DFT results

AsP₃ (P-3m1) | RPA@r2SCAN | ΔE_mix vs. P-3m1 P and P-3m1 As: 16.28 meV/atom